First-principles data

Formula  Symmetry  Case  Functional  Remark  Result
AgLaF4  P4/mmm  -  PET-MAD-S 1.6 (machine-learned potential)  without LO-TO splitting  highest-frequency Γ mode without LO–TO splitting 364 cm-1
Cu2MgSnTe4  I-4  Li on Mg's site, in the growth that favours it most  r2SCAN+rVV10 with HSE06 band edges  -  E_form (E_F at midgap) 0.12 eV
amorphous Ge28Ga19Se53  -  -  r2SCAN+rVV10  a learned potential made the glass; this method failed its lab check; its conductivities tend to be low  Allen–Feldman κ at 100 K 0.191 W/m-K; Allen–Feldman κ at 150 K 0.208 W/m-K; Allen–Feldman κ at 200 K 0.216 W/m-K; Allen–Feldman κ at 250 K 0.219 W/m-K; Allen–Feldman κ at 400 K 0.224 W/m-K; Allen–Feldman κ at 500 K 0.225 W/m-K
Fe4Zr3As4  Pm  -  DFT (r2SCAN)  -  46 component of the elastic stiffness tensor in Voigt notation -3.1 GPa
Ga3AlO6  R-3  O migration by the vacancy mechanism, charge: -2, path: the easiest that leads in all three directions  r2SCAN on a learned potential's paths  -  migration barrier E_m for 3D percolation 1.68 eV
Ta2Ni/β-Ga2O3(100) Schottky junction  -  -  DFT (r2SCAN)  -  interfacial energy per unit area (γ_int) 0.21 J m⁻²
Ta2Au  I4/mmm  -  DFT (r2SCAN)  -  d_NN(Au–Au) 2.82 Å; d_NN(Ta–Ta) 2.82 Å
TaAmO2N  Ama2  -  DFT (r2SCAN)  -  calculated band-gap energy 0.00 eV
Rh4ZrLa2Ge3  P-4m2  -  DFT (r2SCAN)  -  ⟨V_Bader⟩(La) 21.1 Å³; ⟨V_Bader⟩(Zr) 14.9 Å³; ⟨V_Bader⟩(Rh) 20.8 Å³; ⟨V_Bader⟩(Ge) 17.5 Å³
Ac2YCs3S6  C2/m  -  hybrid DFT (HSE06)  -  calculated minimum direct band gap 3.54 eV; calculated band-gap energy (incl. SOC) 3.34 eV; calculated smallest direct gap including spin–orbit coupling (SOC) 3.44 eV
amorphous In2O3  -  Pd on In's site  hybrid DFT (HSE06)  this method missed its lab check; a learned potential made the glass; often inside a band  1σ site-to-site variation in the vertical trap level above E_V, charge state change 0 to -1 0.22 eV
TiAg2K2S4  P1  -  DFT (r2SCAN)  -  a 7.381 Å; cell length b 8.193 Å; lattice parameter c 8.321 Å; theoretical density 3.424 g cm⁻³; mean NN distance 2.523 Å; average bond length from Ag to its 3 closest atoms 2.556 Å
Ta4SrO11  P6322  hole carriers  HSE06 with spin–orbit coupling  -  S at carrier concentration 1e+18 cm⁻³ and T = 300 K 548 uV/K; S at carrier concentration 1e+19 cm⁻³ and T = 300 K 353 uV/K; S at carrier concentration 1e+20 cm⁻³ and T = 300 K 184 uV/K; S at carrier concentration 1e+21 cm⁻³ and T = 300 K 102 uV/K
VTl2RbF6  P21/c  -  r2SCAN+U  -  opposite-spin valence band edge below the VBM 2.30 eV; spin splitting between the conduction band edges 0.95 eV
1L SnS/TiN(100) interface  -  -  r2SCAN+rVV10  -  unrelaxed work of separation W_sep 0.655 J m⁻²; interfacial spacing 2.98 Å; WF of the contact 2.80 eV; vacuum level shift on adding the 2D layer 0.517 eV
(201)-oriented NaGe3SbTe5 surface  Cm  -  r2SCAN+rVV10  -  surface energy γ 0.36 J m⁻²
Ir6MnCr  P4/mmm  -  DFT (r2SCAN)  -  L* 85; CIE a* 0.00; b* coordinate in CIELAB colour space -2; C*_ab 2
beta′-ZnAu  -  -  DFT (r2SCAN)  -  Drude plasma frequency 9.66 eV; root-mean-square Fermi velocity 15.7 ×10⁵ m/s; electrical resistivity times electron MFP 8.26 ×10⁻¹⁶ Ω m²
Ta5Nb6Rh  Cmmm  -  DFT (r2SCAN)  -  average QTAIM charge of Ta -0.05 e; average QTAIM charge of Nb 0.28 e; average QTAIM charge of Rh -1.43 e
PbPdPr  P-62m  -  DFT (r2SCAN)  -  bulk modulus K 84 GPa
Y4N2SeS2  C2/m  at T = 600 K  DFT (r2SCAN)  -  50% thermal conductivity accumulation frequency at 100 nm grain size 76 cm-1; 90% thermal conductivity accumulation frequency at 100 nm grain size 259 cm-1
Ca2MgF6  I4/mmm  -  DFT (PBEsol)  -  min. optical phonon freq. at Γ (imag. as negative) -65.32 cm-1; direction-averaged optical dielectric constant 2.341; orientationally averaged refractive index in the long-wavelength limit 1.530; optical anisotropy Δn (n_e − n_o) -0.026
Rb3UTe4  P2/c  (011) surface  r2SCAN+rVV10  -  surface energy γ 0.33 J m⁻²
BiBa3O6  P21/c  -  DFT (r2SCAN)  has imaginary modes  largest imaginary phonon frequency -24 cm-1
MoWS4  P-3m1  Mo vacancy, under the most favorable growth conditions for the defect  r2SCAN+rVV10 with HSE06 band edges  -  formation energy at the VBM for charge state 0 4.43 eV; formation energy at the VBM for charge state -1 4.83 eV; formation energy at the VBM for charge state -2 5.44 eV
Li4In3RhO8  R-3m  -  DFT (r2SCAN)  -  m_e* in the ab plane 1.1 m0; c-axis electron effective mass 1.9 m0
cubic NbRh3(111) grown on cubic Rh(111)  -  -  r2SCAN+rVV10  -  work of separation 5.46 J m⁻²; shortest distance across the interface 2.68 Å; contact potential difference -0.0652 eV
AlCuSe2  R3m  -  DFT (r2SCAN)  -  Cu-projected ⟨ω_ph⟩ 119 cm-1; Al-projected ⟨ω_ph⟩ 281 cm-1; Se-projected ⟨ω_ph⟩ 155 cm-1
V2SeS3  Pm  -  DFT (r2SCAN)  -  Curie point temperature 337 K; mean-field critical temperature 629 K; Weiss temperature 629 K; magnon bandwidth W 481 meV
Pb4TeBr6  Imm2  -  G₀W₀@r2SCAN (with r2SCAN's spin-orbit coupling added)  -  calculated smallest direct gap from G0W0 with spin-orbit coupling 2.04 eV; calculated minimum direct gap minus fundamental gap from G0W0 with spin-orbit coupling 0.15 eV
YLa3  I4/mmm  -  DFT (r2SCAN)  -  electronic density of states at the Fermi level N(E_F) 1.63 per eV per atom
SrY2Ag2  P4/mbm  -  DFT (r2SCAN)  -  EFG V_zz (Ag) -7.99 ×10²¹ V/m²; η of the EFG at Ag 0.42